Simulation summary

formula & space group & method & remark & result \\
\hline
α-quartz germania & P3_121 & PBEsol+D3(BJ) & - & unit cell volume (Z = 3) 118.6 Å³; volume per atom 13.18 Å³ \\
Mg4AlTi7O16 & P-1 & r2SCAN+U & - & unit cell volume 307.7 Å³; number of formula units Z 1 \\
Ca2CdZnO4 & P4/mmm & SevenNet-l3i5 (machine-learned potential) & - & unit cell volume (8 atoms) 104.7 Å³; volume per atom 13.09 Å³ \\
Mn2VAl & Fm-3m & DFT-r2SCAN & - & unit cell volume (Z = 4) 221.9 Å³; volume per atom 13.87 Å³ \\
Ca2P & R-3m & rev-vdW-DF2 & - & unit cell volume (hexagonal axes, 9 atoms) 306.3 Å³ \\
Ti5Mn4Co & P4/mmm & DFT-r2SCAN & doubtful & unit cell volume 134.0 Å³; number of formula units Z 1 \\
ScMoO2 & P2/c & r2SCAN+rVV10 & - & unit cell volume (8 atoms) 105.4 Å³; volume per atom 13.17 Å³ \\
Ge2SnS3 & P-3m1 & DFT (LDA) & - & unit cell volume (6 atoms) 119.5 Å³ \\